| formula | symmetry | case | theory | remark | result |
|---|---|---|---|---|---|
| Fm-3m ThN(100) on P4/mmm FeNi(001) | - | - | r2SCAN+rVV10 | - | work of separation 2.94 J/m²; shortest distance across 2.74 Å; contact potential -1.87 eV |
| P42/mnm ZnF2(100) on P31c Si3N4(10-10) | - | - | r2SCAN+rVV10 | - | work of separation 3.59 J/m²; shortest distance across 1.62 Å; interface dipole -1.44 eV |
| MgPSe3 | R-3 | - | rev-vdW-DF2 | - | electron effective mass 0.59 electron masses |
| AlCsS₂ | C2/c, No. 15 | - | DFT-PBEsol | - | calculated band gap 3.46 eV |
| AgPdZrMg | F4̄3m, No. 216 | on the lattice of MgZrPdZn | DFT-PBEsol | - | elastic constant C44 53.90 GPa; Poisson's ratio (Hill average) 0.378; longitudinal speed of sound in a polycrystal 4.936 km/s; transverse speed of sound in a polycrystal 2.189 km/s; elastic Debye temperature 286.3 K |
| TiMnTe₄ | C2/m, No. 12 | - | r2SCAN+rVV10 | - | sizes of spin moments (with spin-orbit coupling, Mn) 3.70 μB; sizes of spin moments (with spin-orbit coupling, Ti) 0.20 μB; net spin moment (with spin-orbit coupling) 3.43 μB per formula unit |
| Ti₄C₃O(112̄0) slab | R3̄m, No. 166 | 4.6 Å film | PBEsol+DMFT | - | largest lasting moment of a d shell in the paramagnet 0.076 μB; largest instantaneous moment of a d shell 1.551 μB; mass enhancement of the quasiparticles 1.135 |
| La2ThGeNb2O12 | C2/c | - | DFT-r2SCAN | - | bulk modulus 140 GPa |
| ordered ZnSn₀.₅Si₀.₅As₂ | I4̄, No. 82 | p-type carriers | HSE06+SOC | - | Seebeck coefficient at 600 K (doping 1e+18 per cm³) 568 μV/K; Seebeck coefficient at 600 K (doping 1e+19 per cm³) 373 μV/K; Seebeck coefficient at 600 K (doping 1e+20 per cm³) 196 μV/K; Seebeck coefficient at 600 K (doping 1e+21 per cm³) 79 μV/K |
| Ga₆InZn | P4/mmm, No. 123 | - | DFT-r2SCAN | - | electrons per atom (filled shells, Ga 4s) 1.3; band centre from the Fermi level (filled shells, Ga 4s) -5.29 eV; electrons per atom (filled shells, Ga 4p) 1.9; band centre from the Fermi level (filled shells, Ga 4p) -4.30 eV |
| Sn₄Pt₃IrBa₂ | P4̄m2, No. 115 | - | DFT-r2SCAN | - | resistivity times mean free path along worst axis 59.0 ×10⁻¹⁶ Ω m² |
| C₁₆H₈F₄N₂S₂ | P2₁/c, No. 14 | V_N | DFT-HSE06 | - | transition level above valence band (0/-1) 2.78 eV; transition level below conduction band (0/-1) 1.03 eV |
| Sn₂Ni₂Y | P4/nmm, No. 129 | - | DFT-r2SCAN | - | plasma frequency 4.77 eV; rms Fermi velocity 5.70 ×10⁵ m/s; resistivity times mean free path 12.8 ×10⁻¹⁶ Ω m²; lowest plasma frequency 4.38 eV; highest plasma frequency 4.95 eV; resistivity times mean free path along best axis 11.5 ×10⁻¹⁶ Ω m² |
| Ca₂Rb₃Br₂Cl₅ | I4/mmm, No. 139 | - | DFT-r2SCAN | - | r2SCAN gap without the coupling 5.38 eV |
| ordered Ga₀.₁₂₅Al₀.₈₇₅N | Cm, No. 8 | N_Ga | DFT-HSE06 | - | emission width at 300 K (hole capture at charge -1) 0.76 eV |
| La₃₆.₄Mg₄.₅O₅₉.₁ glass | - | - | r2SCAN with HSE06's shift | a learned potential made the glass | calculated Tauc gap 4.818 eV; refractive index at 633 nm 2.072 |
| MgSiO3 post-perovskite | Cmcm | +3.38% shear strain between [010] and [100] | DFT-HSE06 | - | lowest optical phonon at the zone centre (negative if imaginary) 197.7 cm⁻¹ |
| Ta5V | P4/mmm | -1.5% uniaxial strain along [110] | DFT-r2SCAN | - | volume 17.2 Å³ per atom |
| Cr5Rh | P4/mmm | - | MS2 | doubtful: it includes the strain energy of another functional's geometry | formation energy 0.34 eV per atom |
| La₂O₂Te | P3̄m1, No. 164 | - | the Bethe-Salpeter equation for an X-ray absorption spectrum (on r2SCAN's bands) | - | cross-section at the first peak of the O K edge by the Bethe-Salpeter equation 1.33 Mb |
| Ba2ZnAs2 | Cmc21 | at 300 K | r2SCAN+rVV10 | - | lattice thermal conductivity within one 100 nm grain (a) 2.1 W/(m K); lattice thermal conductivity within one 100 nm grain (b) 0.65 W/(m K); lattice thermal conductivity within one 100 nm grain (c) 0.85 W/(m K) |
| RuV₃Ti₂ | P6₃/mmc, No. 194 | - | DFT-r2SCAN | - | unscreened plasma energy of free electrons 2.78 eV; least unscreened plasma energy over polarisations 2.16 eV; lowest plasmon 10.98 eV; plasmonic quality −ε1/ε2 at 633 nm 0.18; sunlight absorbed by an opaque piece 37 %; daylight through a 10 nm film 18 % |
| Bi₂AgBa₇O₂ | I4/mmm, No. 139 | - | r2SCAN+rVV10 | metallic, and in good metals electrons carry most of the heat | bulk over shear modulus 1.89; longitudinal sound speed 3.14 km/s; transverse sound speed 1.75 km/s; mean sound speed 1.95 km/s; Debye temperature 178 K; minimum lattice thermal conductivity 0.35 W/(m K) |
| ordered Al₀.₇₅Ga₀.₂₅ | Pm3̄m, No. 221 | - | DFT-HSE06 | - | calculated band gap 0.00 eV |
| CuNa₃O₃ | P4₂/mnm, No. 136 | - | r2SCAN+SOC | - | valence spin splitting 0.00 meV; valence spin splitting coefficient α 0.00 eV Å; conduction spin splitting 0.00 meV; conduction spin splitting coefficient α 0.00 eV Å |
| Ta₃Ge₂Si₄ | C222, No. 21 | - | SevenNet-l3i5 (machine-learned potential) | - | formation energy -0.38 eV per atom |
| Pd8Au2As | P4/mmm | - | DFT-r2SCAN | - | mean Bader basin volume (Pd) 15.6 Å³; mean Bader basin volume (Au) 17.5 Å³; mean Bader basin volume (As) 13.6 Å³ |
| Sc₂S₃ | R3̄c, No. 167 | - | PET-OMAD-S (machine-learned potential) | - | bulk modulus 83 GPa |
| Ac3Cu2CoO9 | P-3m1 | - | r2SCAN+U | - | electrons per atom (filled shells, Cu 3d) 9.0; band centre from the Fermi level (filled shells, Cu 3d) -3.61 eV; electrons per atom (filled shells, Co 3d) 7.0; band centre from the Fermi level (filled shells, Co 3d) -3.87 eV; electrons per atom (filled shells, Ac 6d) 1.0; band centre from the Fermi level (filled shells, Ac 6d) -3.40 eV |
| ordered CdSnSb₀.₅P₁.₅ | C2, No. 5 | Al_Sn, in the growth that favours it most | r2SCAN+rVV10 with HSE06 band edges | - | formation energy with Fermi level in mid gap 0.60 eV |
| Au5Al | P-62m | (10-10) surface, 8.6 Å film | HSE12s | - | density of states within about 0.2 eV of the Fermi level 0.268 states/eV per atom |
| CdCa₂Cs₃Br₉ | P3̄m1, No. 164 | - | r2SCAN+rVV10 | - | electron mass (in the ab plane) 0.54 m_e; electron mass (along c) 0.59 m_e |